First-principles data

1. ordered Mg0.8Hg0.2S (R3m, rhombohedral): DD-r2SCANH with spin-orbit coupling computed band gap 3.02 eV